{"formula": "Co3Cu3Sn2", "sg": "Pmm2, #25", "xc": "PET-OMat-S (machine-learned potential)", "volume of the conventional unit cell (Z = 1) [Å³]": 108.3}
{"formula": "Mo3W5", "sg": "Pmm2, #25", "xc": "HSE06 hybrid DFT", "conventional cell volume [Å³]": 127.2, "number of formula units Z": 1, "volume per atom [Å³]": 15.90}
{"formula": "TiNbRe2", "sg": "Fm-3m, #225", "xc": "r2SCAN meta-GGA", "unit cell volume [Å³]": 249.8, "number of atoms in the cell": 16}
{"formula": "ZrGa2-type TiAl2", "xc": "DFT (PBEsol)", "cell volume V (12 atoms) [Å³]": 186.8}
{"formula": "PbO", "sg": "P4/nmm", "xc": "HSEsol", "conventional cell volume [Å³]": 80.84, "number of atoms in the cell": 4}
{"formula": "Fe3Sn", "sg": "Pm-3m, #221", "xc": "r2SCAN meta-GGA", "cell volume (4 atoms) [Å³]": 55.98}
{"formula": "In2MoO6", "sg": "P42/mnm, #136", "xc": "r²SCAN+rVV10", "volume of the conventional unit cell [Å³]": 219.6, "number of atoms in the cell": 18}
{"formula": "CaSnTe2", "sg": "C2/m, #12", "xc": "DFT-LDA", "unit cell volume (Z = 2) [Å³]": 244.5}
{"formula": "PbFe2S4", "sg": "I4/m", "xc": "r2SCAN meta-GGA", "volume of the unit cell (Z = 2) [Å³]": 315.0, "volume per atom [Å³]": 22.50}
{"formula": "Fe2Al", "sg": "Pnma, #62", "xc": "r2SCAN meta-GGA", "cell volume [Å³]": 148.9, "number of atoms in the cell": 12, "volume per atom [Å³]": 12.41}
{"formula": "Li2Lu2Pd2SnSi", "sg": "R3m, #160", "xc": "r2SCAN meta-GGA", "cell volume (hexagonal axes) [Å³]": 408.5, "number of formula units Z": 3, "volume per atom [Å³]": 17.02}
{"formula": "MnV", "sg": "Pm-3m", "xc": "r2SCAN meta-GGA", "unit cell volume (Z = 1) [Å³]": 23.26, "volume per atom [Å³]": 11.63}
{"formula": "MoAs", "sg": "P63/mmc, #194", "xc": "DFT (PBEsol)", "cell volume [Å³]": 63.22, "number of atoms in the cell": 4}
{"formula": "AgIn2Br7", "sg": "R-3m, #166", "xc": "r2SCAN meta-GGA", "conventional cell volume (hexagonal axes) [Å³]": 884.6, "number of formula units Z": 3, "volume per atom [Å³]": 29.49}
{"formula": "Hg5S4Te", "sg": "I-4m2, #119", "xc": "DFT (PBEsol)", "unit cell volume (20 atoms) [Å³]": 543.6}
{"formula": "GdRh4Cd5", "sg": "P4/m, #83", "xc": "r2SCAN meta-GGA", "unit-cell volume [Å³]": 177.5, "number of atoms in the cell": 10}
{"formula": "InSiTe3", "sg": "P-31m, #162", "xc": "rev-vdW-DF2", "volume of the unit cell (Z = 2) [Å³]": 313.2}
{"formula": "ZrMoSe4", "sg": "P-6m2, #187", "xc": "r²SCAN+rVV10", "conventional cell volume [Å³]": 138.3, "number of atoms in the cell": 6}
{"formula": "Zn2Hg2S3Te", "sg": "R3m, #160", "xc": "DFT (PBEsol)", "volume of the conventional unit cell (hexagonal axes, 24 atoms) [Å³]": 588.2, "volume per atom [Å³]": 24.51}
{"formula": "Ir2AgRu4", "sg": "Imm2, #44", "xc": "DFT (PBEsol)", "unit cell volume [Å³]": 195.6, "number of atoms in the cell": 14, "volume per atom [Å³]": 13.97}
{"formula": "sulvanite-type Cu3VSe4", "xc": "MACE-MPA-0+D3(BJ) (machine-learned potential)", "unit cell volume [Å³]": 165.6, "number of atoms in the cell": 8}
{"formula": "TiVO4", "sg": "Cm", "xc": "r2SCAN meta-GGA", "unit cell volume (Z = 4) [Å³]": 278.6, "volume per atom [Å³]": 11.61}
{"formula": "VFeCoGa", "sg": "F-43m, #216", "xc": "r2SCAN meta-GGA", "conventional cell volume [Å³]": 189.8, "number of formula units Z": 4, "volume per atom [Å³]": 11.86}
{"formula": "Nb4Pd", "sg": "Fmmm, #69", "xc": "DFT (PBEsol)", "volume of the conventional unit cell (Z = 4) [Å³]": 336.8, "volume per atom [Å³]": 16.84}
{"formula": "La3As2", "sg": "C2/m, #12", "xc": "DFT (PBEsol)", "conventional cell volume (10 atoms) [Å³]": 324.1}
{"formula": "D022 VPt3", "xc": "SevenNet-l3i5 (machine-learned potential)", "unit-cell volume (8 atoms) [Å³]": 120.2}
{"formula": "HfSi4C5", "sg": "Imm2, #44", "xc": "MACE-MPA-0 (machine-learned potential)", "volume of the unit cell [Å³]": 229.5, "number of formula units Z": 2}
{"formula": "Ga2AlAsSb2", "sg": "Imm2", "xc": "revPBE", "cell volume V (Z = 2) [Å³]": 347.1, "volume per atom [Å³]": 28.92}
{"formula": "ScTaB4", "sg": "Immm, #71", "xc": "DFT (PBEsol)", "volume of the unit cell (12 atoms) [Å³]": 110.5}
{"formula": "NiSn", "sg": "P63/mmc, #194", "xc": "HSE06 hybrid DFT", "cell volume V [Å³]": 67.55, "number of atoms in the cell": 4}
{"formula": "wurtzite CdSe", "sg": "P63mc, #186", "xc": "DFT (PBE)", "cell volume [Å³]": 119.6, "number of atoms in the cell": 4}
{"formula": "Ca2OS", "sg": "R-3m, #166", "xc": "MACE-MPA-0 (machine-learned potential)", "volume of the unit cell (hexagonal axes) [Å³]": 219.6, "number of formula units Z": 3, "volume per atom [Å³]": 18.30}